{"formula": "MnCuAuZn", "sg": "#216", "xc": "r2SCAN", "N(EF) including spin-orbit coupling [per eV per atom]": 0.36}
{"formula": "SrAu₆Ge₂", "sg": "#123", "xc": "r2SCAN", "N(EF) including spin-orbit coupling [per eV per atom]": 0.28}
{"formula": "ScMgAu", "sg": "#189", "xc": "r2SCAN", "N(EF) including spin-orbit coupling [per eV per atom]": 0.75}
{"formula": "Pd₂Au₃Ga₂", "sg": "#12", "xc": "r2SCAN", "N(EF) including spin-orbit coupling [per eV per atom]": 0.29}
{"formula": "Ag₅Si₂Te₇", "sg": "#5", "xc": "r2SCAN+rVV10", "N(EF) including spin-orbit coupling [per eV per atom]": 0.40}
{"formula": "Yb₃AuIn₃Ge₂", "sg": "#189", "xc": "r2SCAN", "N(EF) including spin-orbit coupling [per eV per atom]": 0.94}
{"formula": "TlCuPdCl₅", "sg": "#15", "xc": "r2SCAN+U+rVV10", "N(EF) including spin-orbit coupling [per eV per atom]": 0.18}
{"formula": "Ba₂Ag₃ZnBi₄", "sg": "#115", "xc": "r2SCAN+rVV10", "N(EF) including spin-orbit coupling [per eV per atom]": 0.19}